DFT results

formula & symmetry & system & functional & mean width of the phonons, as a share of their frequency, at 300 K by the Boltzmann equation in a learned potential, with one element's mass changed [%] \\
\hline
LiGeTe$_{2}$ & P-1, triclinic & temperature: 300, mass of: Li, mass: 23.0 & Boltzmann equation in PET-MAD, on a structure that the potential relaxed and DFT didn't, with Li's mass set to 23 & 15.32 \\